First-principles data

Stillinger-Weber (force field) run on HgCd5S3Se3 (P3m1) finished: lowest optical phonon at the zone centre (negative if imaginary) = 34.63 cm⁻¹
r2SCAN + spin-orbit coupling run on Sr2NI (R-3m), holes (remark: The holes are so heavy that they may hop rather than move in bands, which the calculation assumes) finished: highest power factor over relaxation time (300 K) = 16 ×10¹⁰ W/(m K² s), highest power factor over relaxation time (600 K) = 22 ×10¹⁰ W/(m K² s), highest power factor over relaxation time (900 K) = 25 ×10¹⁰ W/(m K² s)
r2SCAN+U run on MnPtTiO6 (P-31c) finished: largest spin moment within a sphere = 2.63 μB, mean spin splitting in the top 1 eV of filled states = 0.030 eV, mean spin splitting in the bottom 1 eV of empty states = 0.021 eV, best other order less best altermagnet = 1.6 meV per magnetic atom
the study of a defect (r2SCAN, against HSE06's band edges) run on ZnSiN2 (I-42d), B at the Si position (B_Si) finished: defect's formation energy in mid-gap, under the growth that favours it = 2.35 eV
DFT (PBEsol) run on Hf4MoN2 (I4/mmm) finished: volume = 14.8 Å³/atom
r2SCAN+rVV10 run on NaHgNpCl6 (P312) finished: energy above hull = 124 meV/atom, cohesive energy = 3.39 eV/atom, density = 4.44 g/cm³, formation energy with spin-orbit coupling = -1.747 eV/atom
Boltzmann equation in r2SCAN+rVV10 run on NbICl3 (Immm) finished: share of the lattice thermal conductivity that is tunnelling between modes at 300 K by the Boltzmann equation in r2SCAN = 6.48 %, ratio of the best direction's lattice thermal conductivity to the worst's at 300 K by the Boltzmann equation in r2SCAN = 8.95, lattice thermal conductivity in its worst direction at 300 K by the Boltzmann equation in r2SCAN = 0.41 W/(m K), mean width of the phonons, as a share of their frequency, at 300 K by the Boltzmann equation in r2SCAN = 2.96 %, mean lattice thermal conductivity in r2SCAN with dispersion forces at 300 K = 1.56 W/(m K)
HSE06 + spin-orbit coupling run on La2CrO6 (C2/c), electrons (remark: The electrons are so heavy that they may hop rather than move in bands, which the calculation assumes) finished: Seebeck coefficient at 600 K (doping 1e+18 per cm³) = -838 μV/K, Seebeck coefficient at 600 K (doping 1e+19 per cm³) = -639 μV/K, Seebeck coefficient at 600 K (doping 1e+20 per cm³) = -442 μV/K, Seebeck coefficient at 600 K (doping 1e+21 per cm³) = -248 μV/K
r2SCAN meta-GGA run on IrAl2 (Pnma) finished: plasma frequency = 4.82 eV, rms Fermi velocity = 7.74 ×10⁵ m/s, resistivity times mean free path = 16.8 ×10⁻¹⁶ Ω m², lowest plasma frequency = 3.36 eV, highest plasma frequency = 6.76 eV, resistivity times mean free path along best axis = 9.10 ×10⁻¹⁶ Ω m²
r2SCAN meta-GGA run on SrMnIrGe2 (I-4m2) finished: formation energy = -0.60 eV/atom
v2-sregTM run on Cs2BaCd2S4 (C2/m) finished: calculated smallest direct gap = 1.969 eV
PBEsol+DMFT at 600 K, paramagnetic run on Na4MnO4 (Fmm2) finished: largest instantaneous local moment along one axis by DMFT = 3.10 μB, paramagnet's largest lasting local moment along one axis by DMFT = 2.89 μB, gap of the paramagnet by DMFT = 0.8 eV
r2SCAN+rVV10 run on Bi3InTe4 (Pm) finished: calculated band gap = 0.00 eV
r2SCAN+rVV10 run on CeYC2Cl2 (Cm) finished: layer thickness between outermost nuclei = 6.49 Å, layer spacing in the crystal = 9.36 Å, shortest contact between layers = 3.64 Å
r2SCAN meta-GGA run on CeFeAl3Si (Cmcm), without spin polarization finished: formation energy = -0.32 eV/atom
r2SCAN meta-GGA run on YMgInGe2 (P3m1) finished: interband ε2 (0.5 eV) = 2.9, interband ε2 (0.75 eV) = 6.2, interband ε2 (1 eV) = 15, interband ε2 (1.25 eV) = 21, interband ε2 (1.5 eV) = 23, interband ε2 (2 eV) = 22